DFT results

Calculations on Rb3ScO3 (C2/m) with DFT-r2SCAN yield a unit cell volume of 610.1 Å³ and a number of atoms in the cell of 28.

With DFT-r2SCAN, we obtain for Sr3Cl2F4 (I4/mmm) a unit cell volume of 334.3 Å³ and a number of atoms in the cell of 18.

Calculations on YSi2 (P6/mmm) with MS2 yield a unit cell volume (Z = 1) of 56.28 Å³.

Calculations on alumotantite (AlTaO4) with DFT-r2SCAN yield a volume of the unit cell (24 atoms) of 240.2 Å³.

With DFT-r2SCAN, we obtain for Ca6Ga5 (Immm) a volume of the unit cell (Z = 2) of 581.2 Å³.

With DFT-HSE06, we obtain for Cu2InBS4 (I-4) a unit cell volume (16 atoms) of 283.2 Å³.

With DFT-PBE, we obtain for Ga7P4Sb3 (Cm) a unit cell volume of 682.9 Å³ and a number of atoms in the cell of 28.

Calculations on MgIn2GeN4 (Pm) with rSCAN yield a conventional cell volume (Z = 1) of 110.2 Å³ and a volume per atom of 13.77 Å³.

Calculations on Sn4S3Te (Cmmm) with PET-OMat-S (machine-learned potential) yield a conventional cell volume of 430.8 Å³ and a number of formula units Z of 2.

Calculations on Th2SiGeO8 (I-4m2) with revTPSS yield a volume of the conventional unit cell (24 atoms) of 336.6 Å³.

Calculations on spinel CdCr2S4 with BLYP yield a conventional cell volume (56 atoms) of 1159 Å³ and a volume per atom of 20.69 Å³.

With DFT-PBEsol, we obtain for Ti3V3C4Si2 (P3m1) a unit cell volume (Z = 1) of 131.4 Å³.

Calculations on TiNi2Si2 (I4/mmm) with DFT-r2SCAN yield a cell volume of 127.3 Å³ and a number of atoms in the cell of 10.

Calculations on 1T-HfS2 (P-3m1) with DFT (LDA) yield a conventional cell volume (3 atoms) of 62.17 Å³.

Calculations on LaFe3(BO3)4 (R32) with r2SCAN+U yield a unit cell volume (hexagonal axes, 60 atoms) of 619.2 Å³.

Calculations on Ba2CaWO6 (I4/m) with PET-OMAD-S (machine-learned potential) yield a conventional cell volume of 292.6 Å³ and a number of formula units Z of 2.

With DFT-r2SCAN, we obtain for Na2CdTeS (Ima2) a unit-cell volume of 550.8 Å³, a number of formula units Z of 4 and a volume per atom of 27.54 Å³.

Calculations on AlB2-type YB2 (P6/mmm) with vdW-DF2 yield a unit cell volume (Z = 1) of 37.89 Å³.

With DFT-r2SCAN, we obtain for Mg5FeNi2O8 (P4/mmm) (remark: not the ground state) a unit cell volume of 149.8 Å³ and a number of formula units Z of 1.

With MACE-MPA-0 (machine-learned potential), we obtain for HfWN2 (P-6m2) a volume of the unit cell (Z = 1) of 43.38 Å³ and a volume per atom of 10.85 Å³.

With DFT-PBEsol, we obtain for CdAs2 (I4_122) a unit cell volume (12 atoms) of 296.0 Å³.

With DFT-r2SCAN, we obtain for Ti2AlN (R3m) a cell volume (hexagonal axes) of 157.0 Å³ and a number of formula units Z of 3.

With DFT-r2SCAN, we obtain for Ag2Rh3O8 (C2/m) a unit cell volume of 324.7 Å³ and a number of atoms in the cell of 26.

Calculations on SrAl2Ge2O8 (P-3) with DFT-PBEsol yield a unit cell volume of 189.9 Å³ and a number of formula units Z of 1.